Calculated properties

Crystal; Space group; System; experimental value; Method; Remark; Result
T2-molybdenum borosilicide; -; -; -; r2SCAN meta-GGA; -; "unscreened Drude plasma frequency ħω_p 4.79 eV; smallest eigenvalue of the unscreened plasma frequency tensor 4.61 eV; −Re(ε)/Im(ε) at a wavelength of 633 nm 0.55; solar absorptivity of the opaque material 33 %; VLT (10 nm film) 28 %; spectral extent of optical hyperbolicity 0.00 eV"
monoclinic sodium antimonide (NaSb); P2_1/c, No. 14; on the r2SCAN+rVV10 structure; band gap = 0.8 eV (monoclinic, approximate); G0W0 from PBE; -; calculated bandgap energy 0.90 eV
orthorhombic Ba-Rh-Zn compound BaRh2Zn5; Immm, No. 71; -; -; r2SCAN meta-GGA; -; E_form -0.32 eV/atom
tetragonal dysprosium copper oxide (Dy2CuO4); I4/mmm, No. 139; -; -; DFT (PBEsol); -; E_form -2.71 eV/atom
rhombohedral cobalt gold silicide (Co2AuSi4); R-3m, No. 166; -; -; r2SCAN meta-GGA; -; "R at λ = 450 nm 39 %; R at λ = 550 nm 43 %; R at λ = 633 nm 56 %; R at λ = 650 nm 56 %"
tetragonal ThPSe; P4/nmm, No. 129; -; -; r2SCAN meta-GGA; -; V/N 23.5 Å3/atom
amorphous Ti51Pb40Nb9 oxide; -; -; -; r2SCAN+rVV10; a learned potential made the glass; "phonon heat capacity Cv(500 K) in the harmonic approximation 0.419 kJ/(kg K); phonon heat capacity Cv(600 K) in the harmonic approximation 0.431 kJ/(kg K)"
orthorhombic PbFe2TeO6; Cmc2_1, No. 36; -; -; r2SCAN+U; -; calculated minimum direct energy gap 2.44 eV
cubic manganese gold sulfide (Mn2AuS4); Fd-3m, No. 227; -; -; r2SCAN meta-GGA; -; "partial DOS of Mn 3d states at EF per eV and Mn atom 0.45; partial DOS of Au 5d states at EF per eV and Au atom 0.20; partial DOS of S 3p states at EF per eV and S atom 0.44"
VCr2Mn; F-43m; -; -; r2SCAN meta-GGA; -; "CIE 1976 lightness 80; CIE 1976 a* coordinate -2; CIELAB b* 2; CIELAB chroma C* 3"
orthorhombic europium gold germanide (Eu2AuGe3); Fmmm, No. 69; -; -; r2SCAN meta-GGA; -; "Im ε_inter at ħω = 3 eV 11; Im ε_inter at ħω = 5 eV 7.7"
Cu2InAlTe4; I-4; -; -; perturbation theory (r2SCAN); -; electronic contribution to the dielectric constant as entered in AMSET 9.9
Sr4SbAsO; I4mm; -; -; r2SCAN meta-GGA; -; "NLO coefficient d_powder 4.85 pm/V; maximum second-order NLO coefficient d for co-polarized fundamental and SH waves 6.20 pm/V; Miller δ 0.024 pm/V"
rhombohedral Ta-Ru-Al compound Ta2RuAl3; R-3m, No. 166; -; -; HISS; -; average DOS within approximately ±0.2 eV of the Fermi level 0.506 states/eV per atom
AlPoCl; Pnnm; -; -; r2SCAN+rVV10; -; E_form -0.97 eV/atom
Nb2Te3; C2/m; at 600 K; -; r2SCAN+rVV10; -; "median phonon MFP for thermal transport 11 nm; median group velocity of heat-carrying phonons 1.9 km/s; median relaxation time τ of the heat carriers 5.0 ps"
Pd6In2BiSb; P-6m2; -; -; r2SCAN meta-GGA; -; calculated bandgap energy 0.00 eV
tetragonal strontium aluminum gallium germanide (SrAlGaGe2); I-4m2, No. 119; -; -; HSE06 hybrid DFT; -; wavenumber of the lowest-lying optical phonon at the Brillouin zone centre (negative if imaginary) 73.01 cm^-1
P2O5; Fdd2; -; -; r2SCAN meta-GGA; -; static k value 4.7
rhombohedral sodium gallium chromium oxide (Na3GaCr3O8); R-3m, No. 166; -; -; HSE06 hybrid DFT; -; calculated bandgap energy 0.83 eV
monoclinic TlHgBrF2; P2_1/m, No. 11; -; -; r2SCAN+rVV10; -; "electron density-of-states effective mass 0.59 m_e; electron effective density of states (Nc) at 300 K 1.1e+19 cm^-3; energy difference between the first and second conduction bands 1.06 eV; effective hole mass 2.0 m_e; mh* (DOS) 4.3 m_e; Nv at 300 K 2.2e+20 cm^-3"
monoclinic indium gallium aluminum phosphide (In2GaAl3P6); Pm, No. 6; -; -; DFT-LDA; -; "calculated widest band gap in the vicinity of the Fermi level 1.395 eV; calculated energy gap between occupied and unoccupied states 1.395 eV"
Ni2Pt6Al; P42/mnm; -; -; r2SCAN meta-GGA; -; "principal EFG component Vzz at the Ni site 3.99 ×10²¹ V/m²; Ni quadrupolar asymmetry parameter ηQ 0.59; Ni quadrupolar coupling constant CQ (absolute value) 15.6 MHz; highest ν_NQR(Ni) 8.25 MHz; principal EFG component Vzz at the Al site -1.03 ×10²¹ V/m²; Al quadrupolar asymmetry parameter ηQ 0.77"
monoclinic magnesium germanium nitride (MgGeN2); Cm, No. 8; N(Ge) center, site 2a at 0.5 0 0.51; -; r2SCAN with HSE06 band edges; -; "E_ZPL (hole capture, initial charge -1) 1.76 eV; reorganisation energy λ for hole capture by a centre of charge -1 0.59 eV; mean phonon energy of the q → q + 1 hole-capture transition with q = -1 89 meV; lower limit on the Huang–Rhys factor for hole capture by a center of charge -1 6.6; classical activation energy for non-radiative capture of a hole by the defect with charge -1 0.59 eV; PL band maximum ħω_max for radiative capture of a VBM hole in charge state -1 1.17 eV"
C16H12Cl2HgN4O2; P-1; -; -; r2SCAN+rVV10; -; "B/G 2.63; speed of longitudinal sound waves 2.97 km/s; vt 1.49 km/s; average sound velocity 1.67 km/s; θD 226 K; minimum lattice thermal conductivity κ_min 0.68 W/m·K"
CuSiO3·H2O dioptase; -; -; -; r2SCAN meta-GGA; -; incompressibility 100 GPa
tetragonal calcium manganese carbide (CaMn4C3); P4/mmm, No. 123; -; -; DFT (PBEsol); -; incompressibility 150 GPa
hexagonal Ca-Pt-Zn compound CaPtZn; P-62m, No. 189; -; -; r2SCAN meta-GGA; metallic, and in good metals electrons carry most of the heat; "B/G 2.48; speed of longitudinal sound waves 3.91 km/s; vt 2.00 km/s; average sound velocity 2.24 km/s; θD 248 K; minimum lattice thermal conductivity κ_min 0.61 W/m·K"
monoclinic KBa2P5O15; Pc, No. 7; -; -; r2SCAN meta-GGA; -; CBM effective mass 0.54 m_e
rhombohedral Ca-Ni-Ga compound Ca3Ni7Ga2; R-3m, No. 166; -; -; r2SCAN meta-GGA; -; "shear modulus of elasticity 51.2 GPa; modulus of elasticity 132 GPa; Poisson coefficient 0.29; calculated density 6.20 g/cc; B 104 GPa; universal anisotropy index A^U 0.24"
cubic tantalum ruthenium arsenide (TaRuAs); F-43m, No. 216; -; -; r2SCAN meta-GGA; -; "shear modulus of elasticity 73.1 GPa; modulus of elasticity 196 GPa; Poisson coefficient 0.34; calculated density 11.3 g/cc; B 207 GPa; universal anisotropy index A^U 0.20"
orthorhombic Ca-Au-Zn compound Ca2Au3Zn; Pmm2, No. 25; -; -; r2SCAN meta-GGA; -; "small-sphere absorption in water over the 400–700 nm range 24 μm²/μm³; small-sphere absorption in water over the 700–1350 nm range 11 μm²/μm³"